DFT results

MACE-MPA-0 (machine-learned potential) gives YMnNiP2 (I-4m2, #119) a unit cell volume (Z = 2) of 142.2 Å³.
MACE-MPA-0 (machine-learned potential) gives NbPt (P63/mmc) a unit cell volume (Z = 2) of 76.78 Å³.
HSE06 predicts that Fe3PdB2 (Fmm2, #42) has a unit cell volume (Z = 4) of 243.8 Å³.
r2SCAN+rVV10 predicts that Cs3SnTe3 (C2/c, #15) has a unit cell volume of 2559 Å³ and a number of formula units Z of 8.
r²SCAN gives Y3Ni3Sn (Cmcm, #63) a volume of the conventional unit cell of 559.8 Å³, a number of atoms in the cell of 28 and a volume per atom of 19.99 Å³.
PET-OMat-S+D3(BJ) (machine-learned potential) gives GaAl3SbAs3 (P3m1, #156) a unit-cell volume (8 atoms) of 194.8 Å³.
r²SCAN predicts that Ca3TaN3 (Cmcm) has a unit-cell volume (28 atoms) of 477.7 Å³ and a volume per atom of 17.06 Å³.
PBEsol predicts that InGaAlAs3 (Cc, #9) has a cell volume (24 atoms) of 585.5 Å³.
PBEsol gives Zr3Fe2Cu (Cmmm) a cell volume of 189.4 Å³ and a number of atoms in the cell of 12.
PET-OMat-S (machine-learned potential) gives YMn3Nb3Ge6 (P6mm, #183) a cell volume (Z = 1) of 218.8 Å³.
r2SCAN+D3(BJ)-ATM predicts that BaCaPdO4 (P2/m) has a conventional cell volume of 115.5 Å³ and a number of atoms in the cell of 7.
PBE+D3 gives spinel CdCr2O4 (Fd-3m) a unit cell volume (Z = 8) of 640.6 Å³.
r²SCAN predicts that ZrGaSi2 (Cmmm) has a unit-cell volume of 2500 Å³ and a number of formula units Z of 36.
r2SCAN+rVV10 gives Pb5Cu2Cl12 (C2/m, #12) a unit cell volume (38 atoms) of 1030 Å³.
r²SCAN gives elpasolite-type K2NaGaF6 (Fm-3m) a unit-cell volume (Z = 4) of 554.4 Å³.
HSE06+D3 gives ZrSe2 (P-6m2, #187) a unit-cell volume of 314.7 Å³ and a number of formula units Z of 4.
r²SCAN gives Th3Si2 (P4/mbm, #127) a unit cell volume (Z = 2) of 257.2 Å³ and a volume per atom of 25.72 Å³.
r²SCAN gives LiB6 (Pm-3m, #221) a cell volume of 70.42 Å³ and a number of formula units Z of 1.
LDA gives TaW6 (C2/m, #12) a unit cell volume of 219.2 Å³ and a number of atoms in the cell of 14.
PBEsol predicts that Sc5YN6 (P2/m) has a unit cell volume (12 atoms) of 140.1 Å³.
r²SCAN gives Ba2CdP2 (Cmc21, #36) a cell volume (20 atoms) of 615.6 Å³ and a volume per atom of 30.78 Å³.
r²SCAN gives ScTaN2 (R-3m, #166) a unit cell volume (hexagonal axes) of 129.8 Å³, a number of atoms in the cell of 12 and a volume per atom of 10.82 Å³.
PBEsol predicts that La3Al2Sn2 (Immm) has a conventional cell volume (Z = 2) of 394.1 Å³ and a volume per atom of 28.15 Å³.
r2SCAN+rVV10 predicts that Tl2PdCl3F (Amm2, #38) has a unit cell volume of 364.0 Å³ and a number of atoms in the cell of 14.
r²SCAN gives LaTiB4 (P6/mmm, #191) a cell volume (6 atoms) of 65.40 Å³ and a volume per atom of 10.90 Å³.
r²SCAN predicts that CaAl2Se4 (Imma, #74) has a conventional cell volume (56 atoms) of 1420 Å³.
r2SCAN+rVV10 gives AtCl4 (I41/amd, #141) a volume of the conventional unit cell of 606.8 Å³ and a number of formula units Z of 4.
PET-OMat-S (machine-learned potential) gives CoAlF6 (R-3, #148) a conventional cell volume (hexagonal axes) of 286.3 Å³, a number of formula units Z of 3 and a volume per atom of 11.93 Å³.
PBE predicts that NaCl-type RbBr has a unit-cell volume (Z = 4) of 345.3 Å³.
PBEsol predicts that PdCoNi6 (R-3m, #166) has a conventional cell volume (hexagonal axes, Z = 3) of 266.2 Å³ and a volume per atom of 11.09 Å³.
r²SCAN predicts that PdTe (R3m, #160) has a volume of the conventional unit cell (hexagonal axes) of 409.0 Å³ and a number of formula units Z of 9.
TPSS predicts that alpha-BeSO4 has a volume of the unit cell (12 atoms) of 148.6 Å³ and a volume per atom of 12.38 Å³.